Computed values

r²SCAN+rVV10 gives Th₂Ge in I4/mcm, #140 a unit-cell volume (Z = 4) of 331.3 Å³.